Mo6Ni3IrN2 (No. 4) | r2SCAN | energy above the hull (EAH) 1 meV atom⁻¹ | cohesion energy 5.68 eV/atom | N(EF) 0.62 per eV per atom | band-structure Sommerfeld coefficient γ_band 17.6 mJ/(mol K²) | density ρ 10.93 g/cc | SOC-corrected formation energy -0.308 eV/atom
Hf2CrNi (P4/mmm) | r2SCAN | energy above the hull (EAH) 120 meV atom⁻¹ | cohesion energy 5.35 eV/atom | N(EF) 0.83 per eV per atom | band-structure Sommerfeld coefficient γ_band 7.80 mJ/(mol K²) | density ρ 11.85 g/cc | SOC-corrected formation energy -0.141 eV/atom
TlCu4F7 (No. 71) | r2SCAN+U | energy above the hull (EAH) 107 meV atom⁻¹ | N(EF) 0.38 per eV per atom | band-structure Sommerfeld coefficient γ_band 10.8 mJ/(mol K²) | density ρ 6.17 g/cc | SOC-corrected formation energy -1.622 eV/atom
ZrPdPtZn (No. 216) | r2SCAN | energy above the hull (EAH) 83 meV atom⁻¹ | cohesion energy 5.05 eV/atom | N(EF) 0.54 per eV per atom | band-structure Sommerfeld coefficient γ_band 5.12 mJ/(mol K²) | density ρ 11.6 g/cc | SOC-corrected formation energy -0.807 eV/atom
NdSb (No. 123) | r2SCAN+rVV10 (remark: 4f levels left out) | energy above the hull (EAH) 327 meV atom⁻¹ | N(EF) 0.30 per eV per atom | band-structure Sommerfeld coefficient γ_band 1.42 mJ/(mol K²) | density ρ 7.74 g/cc | SOC-corrected formation energy -1.117 eV/atom; vs expt.: NdSb (NaCl type, Fm-3m): formation enthalpy -58.8 kcal/mol
SrCaLa2Ir (No. 123) | r2SCAN | energy above the hull (EAH) 40 meV atom⁻¹ | cohesion energy 4.15 eV/atom | N(EF) 0.63 per eV per atom | band-structure Sommerfeld coefficient γ_band 7.35 mJ/(mol K²) | density ρ 5.22 g/cc | SOC-corrected formation energy -0.357 eV/atom
Tl2RhS3 (P21/m) | r2SCAN | energy above the hull (EAH) 61 meV atom⁻¹ | cohesion energy 3.52 eV/atom | N(EF) 0.37 per eV per atom | band-structure Sommerfeld coefficient γ_band 5.22 mJ/(mol K²) | density ρ 7.64 g/cc | SOC-corrected formation energy -0.406 eV/atom
NaAgF5 (No. 15) | r2SCAN | energy above the hull (EAH) 19 meV atom⁻¹ | cohesion energy 2.80 eV/atom | N(EF) 0.05 per eV per atom | band-structure Sommerfeld coefficient γ_band 0.84 mJ/(mol K²) | density ρ 3.48 g/cc
Fe6IrPt5 (No. 71) | r2SCAN | energy above the hull (EAH) 13 meV atom⁻¹ | cohesion energy 5.60 eV/atom | N(EF) 0.36 per eV per atom | band-structure Sommerfeld coefficient γ_band 10.2 mJ/(mol K²) | density ρ 15.05 g/cc | SOC-corrected formation energy -0.294 eV/atom
UPuRuPd (No. 216) | r2SCAN | energy above the hull (EAH) 97 meV atom⁻¹ | cohesion energy 5.15 eV/atom | N(EF) 0.48 per eV per atom | band-structure Sommerfeld coefficient γ_band 4.48 mJ/(mol K²) | density ρ 16.5 g/cc | SOC-corrected formation energy -0.416 eV/atom
BaPt6Ga12 (No. 166) | r2SCAN | energy above the hull (EAH) 39 meV atom⁻¹ | cohesion energy 4.33 eV/atom | N(EF) 0.22 per eV per atom | band-structure Sommerfeld coefficient γ_band 9.7 mJ/(mol K²) | density ρ 10.7 g/cc | SOC-corrected formation energy -0.622 eV/atom
Ba2Zn2Sb3 (No. 12) | r2SCAN+rVV10 | energy above the hull (EAH) 20 meV atom⁻¹ | cohesion energy 3.13 eV/atom | N(EF) 0.02 per eV per atom | band-structure Sommerfeld coefficient γ_band 0.35 mJ/(mol K²) | density ρ 5.84 g/cc | SOC-corrected formation energy -0.820 eV/atom
Th3Ge2 (No. 127) | r2SCAN | energy above the hull (EAH) 0.0 meV atom⁻¹ | cohesion energy 5.87 eV/atom | N(EF) 0.82 per eV per atom | band-structure Sommerfeld coefficient γ_band 9.70 mJ/(mol K²) | density ρ 10.5 g/cc | SOC-corrected formation energy -0.758 eV/atom; vs expt.: density 10.54 g/cm³ (Th3Si2 type, X-ray)
BaMnCuAs2 (No. 119) | r2SCAN | energy above the hull (EAH) 4 meV atom⁻¹ | cohesion energy 3.78 eV/atom | N(EF) 0.25 per eV per atom | band-structure Sommerfeld coefficient γ_band 3.00 mJ/(mol K²) | density ρ 6.09 g/cc
LiAcAgGe2 (No. 119) | r2SCAN | energy above the hull (EAH) 0.0 meV atom⁻¹ | cohesion energy 3.75 eV/atom | N(EF) 0.26 per eV per atom | band-structure Sommerfeld coefficient γ_band 3.10 mJ/(mol K²) | density ρ 7.49 g/cc | SOC-corrected formation energy -0.607 eV/atom
Ca2Pt6ZnB (R-3m) | r2SCAN | energy above the hull (EAH) 87 meV atom⁻¹ | cohesion energy 5.35 eV/atom | N(EF) 0.32 per eV per atom | band-structure Sommerfeld coefficient γ_band 7.6 mJ/(mol K²) | density ρ 12.46 g/cc | SOC-corrected formation energy -0.721 eV/atom
CaMg4Pt2 (No. 136) | r2SCAN | energy above the hull (EAH) 45 meV atom⁻¹ | cohesion energy 3.58 eV/atom | N(EF) 0.40 per eV per atom | band-structure Sommerfeld coefficient γ_band 6.58 mJ/(mol K²) | density ρ 6.09 g/cc | SOC-corrected formation energy -0.658 eV/atom
PaNp2O6 (No. 71) | r2SCAN+U | energy above the hull (EAH) 6 meV atom⁻¹ | N(EF) 0.27 per eV per atom | band-structure Sommerfeld coefficient γ_band 5.76 mJ/(mol K²) | density ρ 10.88 g/cc | DOS at EF with SOC 0.31 per eV per atom
Fe5Ge (Cmmm) | r2SCAN | energy above the hull (EAH) 30 meV atom⁻¹ | cohesion energy 4.57 eV/atom | N(EF) 0.54 per eV per atom | band-structure Sommerfeld coefficient γ_band 7.68 mJ/(mol K²) | density ρ 8.05 g/cc
BaPd6In4 (No. 187) | r2SCAN | energy above the hull (EAH) 76 meV atom⁻¹ | cohesion energy 3.87 eV/atom | N(EF) 0.41 per eV per atom | band-structure Sommerfeld coefficient γ_band 10.6 mJ/(mol K²) | density ρ 9.28 g/cc
PrRh3B2 (No. 191) | r2SCAN | energy above the hull (EAH) 18 meV atom⁻¹ | N(EF) 0.52 per eV per atom | band-structure Sommerfeld coefficient γ_band 7.38 mJ/(mol K²) | density ρ 9.64 g/cc
Cu6OF11 (No. 38) | r2SCAN | energy above the hull (EAH) 52 meV atom⁻¹ | cohesion energy 3.67 eV/atom | N(EF) 0.13 per eV per atom | band-structure Sommerfeld coefficient γ_band 5.6 mJ/(mol K²) | density ρ 4.79 g/cc
Pr6Fe13Ge (No. 140) | r2SCAN | energy above the hull (EAH) 32 meV atom⁻¹ | N(EF) 0.74 per eV per atom | band-structure Sommerfeld coefficient γ_band 35.0 mJ/(mol K²) | density ρ 7.12 g/cc | net magnetisation without the 4f contribution 0.00 μB per formula unit
Zr6CoIn2 (No. 189) | r2SCAN | energy above the hull (EAH) 23 meV atom⁻¹ | cohesion energy 5.15 eV/atom | N(EF) 0.84 per eV per atom | band-structure Sommerfeld coefficient γ_band 17.91 mJ/(mol K²) | density ρ 7.15 g/cc
Pd6PtBi2 (C2/m) | r2SCAN | energy above the hull (EAH) 32 meV atom⁻¹ | cohesion energy 4.05 eV/atom | N(EF) 0.55 per eV per atom | band-structure Sommerfeld coefficient γ_band 11.61 mJ/(mol K²) | density ρ 13.52 g/cc | SOC-corrected formation energy -0.117 eV/atom
Ta2NiAl (No. 99) | r2SCAN | energy above the hull (EAH) 96 meV atom⁻¹ | cohesion energy 6.34 eV/atom | N(EF) 0.56 per eV per atom | band-structure Sommerfeld coefficient γ_band 5.32 mJ/(mol K²) | density ρ 12.31 g/cc | SOC-corrected formation energy -0.298 eV/atom
TaNb4Sn (No. 12) | r2SCAN | energy above the hull (EAH) 118 meV atom⁻¹ | cohesion energy 6.22 eV/atom | N(EF) 1.01 per eV per atom | band-structure Sommerfeld coefficient γ_band 14.34 mJ/(mol K²) | density ρ 9.96 g/cc | SOC-corrected formation energy -0.061 eV/atom
Ti2Rh3 (No. 139) | r2SCAN | energy above the hull (EAH) 81 meV atom⁻¹ | cohesion energy 5.90 eV/atom | N(EF) 0.75 per eV per atom | band-structure Sommerfeld coefficient γ_band 8.80 mJ/(mol K²) | density ρ 9.16 g/cc
Hf2RuAu6 (No. 12) | r2SCAN | energy above the hull (EAH) 53 meV atom⁻¹ | cohesion energy 4.80 eV/atom | N(EF) 0.36 per eV per atom | band-structure Sommerfeld coefficient γ_band 7.56 mJ/(mol K²) | density ρ 17.28 g/cc | SOC-corrected formation energy -0.427 eV/atom
La2IrPd3Si4 (No. 115) | r2SCAN | energy above the hull (EAH) 42 meV atom⁻¹ | cohesion energy 5.55 eV/atom | N(EF) 0.51 per eV per atom | band-structure Sommerfeld coefficient γ_band 12.0 mJ/(mol K²) | density ρ 8.26 g/cc | SOC-corrected formation energy -0.956 eV/atom
Sc2PdAu (No. 225) | r2SCAN | energy above the hull (EAH) 9 meV atom⁻¹ | cohesion energy 4.77 eV/atom | N(EF) 0.68 per eV per atom | band-structure Sommerfeld coefficient γ_band 6.40 mJ/(mol K²) | density ρ 8.76 g/cc | SOC-corrected formation energy -0.896 eV/atom
PdPt2Ag4 (No. 166) | r2SCAN | energy above the hull (EAH) 89 meV atom⁻¹ | cohesion energy 3.84 eV/atom | N(EF) 0.40 per eV per atom | band-structure Sommerfeld coefficient γ_band 6.58 mJ/(mol K²) | density ρ 13.29 g/cc | SOC-corrected formation energy 0.018 eV/atom